Simulation summary

Q: What does LDA give for PbSn4SeTe4 [I4mm]?
A: The volume of the conventional unit cell (20 atoms) is 599.1 Å³.

Task: estimate the r²SCAN result for CaRe₂O₆ [#14].
Answer: cell volume (18 atoms) 215.1 Å³

Q: What does r²SCAN give for Rb₃BiF₆ [#163]?
A: The cell volume V is 454.2 Å³ and the number of atoms in the cell is 20.

Q: What does PET-OMat-S (machine-learned potential) give for La₂Zn₅Sn₃ [#115]?
A: The volume of the conventional unit cell is 234.4 Å³ and the number of formula units Z is 1.

Q: What does PBE give for B2 WMo [Pm-3m]?
A: The volume of the unit cell (2 atoms) is 32.06 Å³.

Q: What does r²SCAN give for NiCu₂Al [#216]?
A: The cell volume is 186.5 Å³ and the number of formula units Z is 4.

Task: estimate the r²SCAN result for CoPN2 [Fdd2].
Answer: unit cell volume (32 atoms) 303.0 Å³

Task: estimate the HSE06 result for CsNO₃ (cesium nitrate) [#155].
Answer: conventional cell volume (hexagonal axes) 355.7 Å³ and number of atoms in the cell 15

Task: estimate the PBE+D3(BJ) result for SeS (selenium monosulfide) [#3].
Answer: conventional cell volume 142.2 Å³ and number of atoms in the cell 6

Task: estimate the PET-OMAD-S+D3(BJ) (machine-learned potential) result for Lu₂Sc₃N₅ [#71].
Answer: cell volume V 229.6 Å³ and number of atoms in the cell 20

Q: What does r²SCAN give for LaZrS₃ [#62]?
A: The conventional cell volume is 435.4 Å³ and the number of formula units Z is 4.

Q: What does PBE give for WReO₆ [#123]?
A: The volume of the unit cell (8 atoms) is 111.0 Å³ and the volume per atom is 13.87 Å³.

Task: estimate the PBEsol result for FeNi [Fd-3m].
Answer: unit cell volume 345.6 Å³ and number of atoms in the cell 32

Task: estimate the PBEsol result for rutile nickel(II) fluoride [#136].
Answer: volume of the unit cell 65.14 Å³, number of atoms in the cell 6 and volume per atom 10.86 Å³

Task: estimate the r²SCAN result for Li₃GeS₂ [#164].
Answer: unit cell volume 640.1 Å³ and number of atoms in the cell 36

Task: estimate the PBE result for NdFe₄Ni₄Al₄ [#139].
Answer: conventional cell volume 355.4 Å³, number of atoms in the cell 26 and volume per atom 13.67 Å³

Task: estimate the r²SCAN result for NaEuGa₄ [#187].
Answer: conventional cell volume 124.6 Å³ and number of formula units Z 1

Q: What does r²SCAN give for AcAg₂BSe₃S [#1]?
A: The unit-cell volume (Z = 1) is 178.6 Å³.

Task: estimate the r²SCAN result for Ir2NbAl [P4/mmm].
Answer: unit cell volume (Z = 1) 58.56 Å³ and volume per atom 14.64 Å³

Q: What does PBEsol give for Y2Nb2CSi2 [C2/m]?
A: The cell volume is 255.3 Å³, the number of formula units Z is 2 and the volume per atom is 18.24 Å³.

Q: What does r²SCAN+rVV10 give for TiRuFeGe [F-43m]?
A: The unit cell volume is 205.3 Å³, the number of atoms in the cell is 16 and the volume per atom is 12.83 Å³.

Q: What does r²SCAN give for Ir2Ga [P4/mmm]?
A: The cell volume (6 atoms) is 84.48 Å³.

Task: estimate the r²SCAN result for Co₄Ni₁₅Al [#123].
Answer: unit cell volume (20 atoms) 214.2 Å³

Task: estimate the RPBE result for GeTi₃O₈ [#143].
Answer: volume of the unit cell 269.6 Å³ and number of atoms in the cell 12